Computed values

## HfTaW<sub>2</sub>Mo<sub>4</sub> (space group P4/mmm)
optPBE-vdW results
average DOS within approximately ±0.2 eV of the Fermi level: 0.588 states/eV per atom

## Hf<sub>2</sub>MoSb (space group P4/mmm)
LDA (VWN) results
average DOS within approximately ±0.2 eV of the Fermi level: 0.707 states/eV per atom
average Fermi velocity: 4.191 10⁵ m/s

## Ta2Pt2SiGe (space group Pm)
AM05 results
average DOS within approximately ±0.2 eV of the Fermi level: 0.361 states/eV per atom

## Al<sub>4</sub>Ni<sub>3</sub>Ag (space group P-4m2), +1.6% uniaxial strain along [001], other dimensions held
optB88-vdW results
average DOS within approximately ±0.2 eV of the Fermi level: 0.333 states/eV per atom

## La<sub>2</sub>PtGa (space group Amm2)
HSE06 results
average DOS within approximately ±0.2 eV of the Fermi level: 0.785 states/eV per atom
average Fermi velocity: 3.329 10⁵ m/s

## Sr<sub>2</sub>RuCuZn<sub>6</sub> (space group C2/m), +1% biaxial strain in the (001) plane
HSE06 results
average DOS within approximately ±0.2 eV of the Fermi level: 0.313 states/eV per atom
total energy per atom referenced to zero strain: 0.717 meV/atom
direction-averaged in-plane stress σ<sub>ip</sub> (positive for tension): 0.557 GPa

## ScZr<sub>2</sub>N<sub>3</sub> (space group P-3m1), (10-10) face, 8.3 Å film
r2SCAN results
average DOS within approximately ±0.2 eV of the Fermi level: 0.412 states/eV per atom

## SrHg<sub>2</sub>Ga<sub>2</sub> (space group P4/nmm), on the lattice of SrAu2Ga2
PBEsol results
average DOS within approximately ±0.2 eV of the Fermi level: 0.341 states/eV per atom

## Ga2GeO (space group I-42d)
PBEsol results
remark: doubtful: the average over energy may be far from the value at the Fermi level itself, and can even change the other way
average DOS within approximately ±0.2 eV of the Fermi level: 0.083 states/eV per atom

## IrAl<sub>3</sub> (space group P4<sub>2</sub>/mnm), (100) face, 9.8 Å film
r²SCAN+D3(BJ) results
average DOS within approximately ±0.2 eV of the Fermi level: 0.388 states/eV per atom

## CaMgSi (space group P6<sub>3</sub>mc)
optB88-vdW results
average DOS within approximately ±0.2 eV of the Fermi level: 0.093 states/eV per atom

## Ga2C (space group P63/mmc)
r2SCAN results
average DOS within approximately ±0.2 eV of the Fermi level: 0.063 states/eV per atom

## CoNi<sub>3</sub>Ag<sub>4</sub> (space group R3m)
r2SCAN results
average DOS within approximately ±0.2 eV of the Fermi level: 0.660 states/eV per atom
spin polarization near the Fermi level: -55.76 %
largest local spin magnetic moment μ<sub>spin</sub>: 2.049 μB

## Ca3CoO (space group Pm-3m)
PBEsol results
average DOS within approximately ±0.2 eV of the Fermi level: 0.800 states/eV per atom
spin polarization near the Fermi level: -41.13 %
elastic constant C<sub>12</sub>: 30.23 GPa
elastic constant C<sub>44</sub>: 34.09 GPa
largest local spin magnetic moment μ<sub>spin</sub>: 1.294 μB

## Ni<sub>7</sub>Ge (space group Fm-3m)
r²SCAN+rVV10 results
average DOS within approximately ±0.2 eV of the Fermi level: 0.892 states/eV per atom
spin polarization near the Fermi level: -61.84 %
largest local spin magnetic moment μ<sub>spin</sub>: 0.850 μB

## PtIn2 (space group Fm-3m)
LDA results
average DOS within approximately ±0.2 eV of the Fermi level: 0.370 states/eV per atom
average Fermi velocity: 11.59 10⁵ m/s

## SrLaAl2Si2 (space group P-3m1)
r2SCAN results
average DOS within approximately ±0.2 eV of the Fermi level: 0.373 states/eV per atom
directionally averaged bare plasma frequency: 3.156 eV
c-axis Drude plasma frequency: 2.679 eV
direction-averaged resistivity scaling figure of merit (ρ<sub>0λ</sub>): 26.21 10⁻¹⁶ Ω m²
basal-plane resistivity scaling figure of merit (ρ<sub>0λ</sub>): 22.37 10⁻¹⁶ Ω m²
c-axis resistivity scaling figure of merit (ρ<sub>0λ</sub>): 39.90 10⁻¹⁶ Ω m²

## Ta<sub>2</sub>NbB<sub>4</sub> (space group Immm)
r2SCAN results
average DOS within approximately ±0.2 eV of the Fermi level: 0.262 states/eV per atom

## SrCaAg (space group I4mm)
SCAN results
average DOS within approximately ±0.2 eV of the Fermi level: 0.802 states/eV per atom
average Fermi velocity: 4.534 10⁵ m/s

## Mo<sub>6</sub>RuCo (space group Pm-3)
HSE06 results
average DOS within approximately ±0.2 eV of the Fermi level: 0.569 states/eV per atom
spin polarization near the Fermi level: 3.13 %
largest local spin magnetic moment μ<sub>spin</sub>: 2.258 μB

## PdSiTe (space group F-43m), on the lattice of PdGeTe
HISS+SOC results
average DOS within approximately ±0.2 eV of the Fermi level: 0.099 states/eV per atom

## V<sub>5</sub>ReFe<sub>4</sub> (space group P4/mmm)
r2SCAN results
remark: doubtful
average DOS within approximately ±0.2 eV of the Fermi level: 0.718 states/eV per atom
spin polarization near the Fermi level: 25.69 %
Voigt–Reuss–Hill shear modulus: 101.2 GPa
modulus of elasticity (Hill average): 245.0 GPa
elastic constant C<sub>11</sub>: 283.8 GPa
elastic constant C<sub>12</sub>: 77.78 GPa

## NpSi (space group Cmcm), (001) surface, 17.0 Å film
HSE06 results
average DOS within approximately ±0.2 eV of the Fermi level: 0.761 states/eV per atom

## ReCo<sub>3</sub> (space group P6<sub>3</sub>/mmc)
WC results
remark: doubtful
average DOS within approximately ±0.2 eV of the Fermi level: 1.191 states/eV per atom